crystal	space group	method	states at the Fermi level [per eV per atom]
Co5Ni6V	Immm	r2SCAN meta-GGA	0.68
CaRhPtSi2	I-4m2	r2SCAN meta-GGA	0.47
MnNi5Si	P4/mmm	r2SCAN meta-GGA	0.77
Ag5Al3Mg2	C2/m	r2SCAN meta-GGA	0.25
Hf6MnP2	P-62m	r2SCAN meta-GGA	0.51
CLa3Sb	Cmcm	r²SCAN+rVV10	0.64
Au6Pr3Sn5	Pmmn	r2SCAN meta-GGA	0.35
V4Si2C	Pbam	r2SCAN meta-GGA	0.57
In2IrMg4Pd	P-6m2	r2SCAN meta-GGA	0.48
LaN3W	P4mm	r2SCAN meta-GGA	0.059
Au3Ca3Ge	C2/m	r2SCAN meta-GGA	0.42
La8C8Cl5	P21/c	r2SCAN meta-GGA	0.32
Au3CaGa2	P6_3/mmc	r2SCAN meta-GGA	0.28
Cl2Cs6S	Pnnm	r²SCAN+rVV10	0.14
As3C3Nb4Ta2	C2/c	r2SCAN meta-GGA	0.31
Al2CuZn6	C2/m	r2SCAN meta-GGA	0.24
Ge3RhSr	I4mm	r2SCAN meta-GGA	0.33
Mn2ScSi2	Pbcm	r2SCAN meta-GGA	0.48
BiHf2	C2/m	r2SCAN meta-GGA	0.39
ordered Hg1.75Cd0.25H3	P-1	r2SCAN meta-GGA	0.017
CaGa2Sc	P4/mmm	r2SCAN meta-GGA	0.48
ScFeGe2	Pbam	r2SCAN meta-GGA	0.44
SrMg2Ag2Sn2	R-3m	r2SCAN meta-GGA	0.23
ordered W0.5Mo0.5B	I4_1md	r2SCAN meta-GGA	0.30